Computed values

- SrTiO3 (P21/m), holes: r²SCAN with spin–orbit coupling highest power factor over relaxation time (300 K) 17 ×10¹⁰ W/(m K² s), highest power factor over relaxation time (600 K) 28 ×10¹⁰ W/(m K² s), highest power factor over relaxation time (900 K) 29 ×10¹⁰ W/(m K² s)
- N6 Zn1 (P2₁/c), hole transport: HSE06 with spin–orbit coupling highest power factor over relaxation time (300 K) 7.7 ×10¹⁰ W/(m K² s), highest power factor over relaxation time (600 K) 12 ×10¹⁰ W/(m K² s), highest power factor over relaxation time (900 K) 16 ×10¹⁰ W/(m K² s)
- HfO2 (P42/nmc), holes: r²SCAN with spin–orbit coupling highest power factor over relaxation time (300 K) 57 ×10¹⁰ W/(m K² s), highest power factor over relaxation time (600 K) 96 ×10¹⁰ W/(m K² s), highest power factor over relaxation time (900 K) 120 ×10¹⁰ W/(m K² s)
- Al6 Ge5 (R-3c), hole transport: r²SCAN with spin–orbit coupling (remark: The undoped crystal's own electrons and holes change the coefficient by 10 μV/K or more up to 10¹⁸ per cm³ at 600 K and up to 10¹⁹ at 900 K, and the second set's often at heavier doping and lower temperature too. Those values, of which some even have their sign reversed, hang on the gap, and on giving electrons and holes the same relaxation time. r2SCAN usually makes a gap too narrow. HSE06 gives these bands a gap of 0.78 eV) highest power factor over relaxation time (with a coefficient of at least 100 microvolt per K, 300 K) 5.6 ×10¹⁰ W/(m K² s)